According to PET-OMAD-S (machine-learned potential), CaMgAgAuCd (space group C2221) has a cell volume V (20 atoms) of 443.6 Å³.
At the BEEF-vdW level, Ga2In2YN5 (space group Imm2) shows a cell volume V of 296.9 Å³ and a number of atoms in the cell of 20.
According to r2SCAN, Nb4As3 (space group Cmcm) has a cell volume V (Z = 8) of 980.6 Å³ and a volume per atom of 17.51 Å³.
At the MACE-MPA-0 (machine-learned potential) level, Co4YB (space group P6/mmm) shows a cell volume V (Z = 2) of 148.8 Å³.
According to r2SCAN+rVV10, Ge6SnSSe6 (space group R3m) has a cell volume V (hexagonal axes) of 972.8 Å³ and a number of atoms in the cell of 42.
At the HSEsol level, Cu2BH3S4 (space group P1) shows a cell volume V of 130.6 Å³ and a number of atoms in the cell of 10.
At the r2SCAN+rVV10 level, CuLi2As (space group F-43m) shows a cell volume V of 206.9 Å³ and a number of formula units Z of 4.
At the HSE06 level, Ruddlesden–Popper TiLaNaO4 shows a cell volume V (Z = 2) of 185.4 Å³ and a volume per atom of 13.24 Å³.